Zn₂HgBeS₄ (space group I4̄2m) | DFT-PBEsol | cell volume V (Z = 2) 303.9 Å³ | volume per atom 18.99 Å³
K$_{2}$BaCe$_{2}$As$_{4}$ (space group R-3m, No. 166) | r2SCAN+rVV10 | unit cell volume (hexagonal axes) 832.4 Å³ | number of formula units Z 3
rutile HfO2 (space group P42/mnm) | MACE-MPA-0+D3(BJ) (machine-learned potential) | unit cell volume (6 atoms) 75.45 Å³ | volume per atom 12.57 Å³
In$_{4}$BAs$_{2}$PSb$_{2}$ (space group Cm, No. 8) | MACE-MPA-0 (machine-learned potential) | conventional cell volume 555.5 Å³ | number of atoms in the cell 20 | volume per atom 27.77 Å³